First-principles data

The Se vacancy (V<sub>Se</sub>) in ordered ZnSe<sub>0.875</sub>S<sub>0.125</sub> in F-43m, #216 (site 4a at 0 0 0) was studied in r2SCAN with HSE06 band edges (remark: further charges may be stable), where its (2+/0) thermodynamic transition level above the valence band edge equals 1.39 eV and its (2+/0) thermodynamic transition level below the conduction band edge equals 1.08 eV.
Within r2SCAN+rVV10 with HSE06 band edges, interstitial H in Ca2MgAs2 in Cmc21 is found to have a (1+/1-) thermodynamic transition level above the valence band edge of 0.84 eV and a (1+/1-) thermodynamic transition level below the conduction band edge of 1.06 eV.